| compound | symmetry | theory | remark | enthalpy of formation [eV atom⁻¹] | experiment |
|---|---|---|---|---|---|
| triclinic C30H20OS | P-1 | TM | doubtful: it includes the strain energy of another functional's geometry | -0.02 | - |
| Ra2MnPaO6 | I4/mmm | r2SCAN+U | - | -3.19 | - |
| LiCuNiF6 | P42nm | r2SCAN+U | - | -2.26 | - |
| trigonal Cu5Ag4Ti | P3m1 | LDA | doubtful: it includes the strain energy of another functional's geometry | 0.11 | - |
| cubic CuRhZrSc | F-43m | HSE06 | - | -0.64 | - |
| hexagonal AlCu3 | P6_3/mmc | r2SCAN | - | -0.20 | AlCu3 (phase not stated): formation enthalpy = -16.8 kcal/mol (298 K) |
| ferroelectric TaLiO3 | - | optB86b-vdW | - | -2.87 | formation enthalpy = -1419.2 kJ/mol (hexagonal, 298 K) |
| rhombohedral AlTl3In3As7 | R3m | r2SCAN | - | -0.21 | - |
| triclinic Fe15Mn40B | P1 | r2SCAN | - | 0.10 | - |
| hexagonal ScB3C3 | P-62m | r2SCAN | - | -0.36 | - |
| orthorhombic FeZrSc3 | Pnma | r2SCAN | - | 0.10 | - |
| triclinic Cs2SeSO5 | P1 | SevenNet-l3i5 (machine-learned potential) | - | -1.41 | - |
| cubic InPd2Ce | Fm-3m | SevenNet-0 (machine-learned potential) | - | -0.73 | - |
| tetragonal IrLa4 | I4_1/amd | r2SCAN | - | -0.44 | - |
| rhombohedral TiZr6Ba7O21 | R-3 | r2SCAN | - | -3.56 | - |
| orthorhombic SnTi2Zr | Cmcm | r2SCAN | - | -0.41 | - |
| tetragonal Pt2TbSi2 | I4/mmm | r2SCAN | - | -1.11 | - |
| orthorhombic MoY2Ba3O9 | Immm | r2SCAN | - | -3.17 | - |
| Ni5Cu4Ge2Sb | P3m1 | vdW-DF | doubtful: it includes the strain energy of another functional's geometry | 0.10 | - |
| tetragonal AlGaZnTe4 | I-4 | r2SCAN+rVV10 | - | -0.50 | - |
| monoclinic GaNi8As2 | C2/m | r2SCAN | - | -0.20 | - |
| trigonal Tl2CsSb2Cl9 | P-3m1 | r2SCAN+rVV10 | - | -1.33 | - |
| orthorhombic Nb6CN5 | Amm2 | r2SCAN | - | -1.20 | - |
| monoclinic Mo3Ag2Te3O16 | C2 | r2SCAN | - | -1.47 | - |